Calculated properties

crystal & space group & system & method & shortest distance between the two Ag atoms [Å] \\
\hline
In8Au7AgHf8 & Fmm2, orthorhombic & close pair & HSE06 & 4.552 \\